Simulation summary

compound; case; method; κL [W m-1 K-1]; lattice contribution to thermal conductivity in the isotopically pure limit [W m-1 K-1]; κ_lat (grain size 100 nm) [W m-1 K-1]; lattice contribution to the thermal diffusivity [mm²/s]; volumetric specific heat at constant volume [MJ/(m³ K)]; heat-capacity-weighted anharmonic phonon linewidth as a percentage of frequency
β-PrZnPO; 600 K; r2SCAN meta-GGA; 4.6; 4.6; 3.0; 2.1; 2.21; 4.0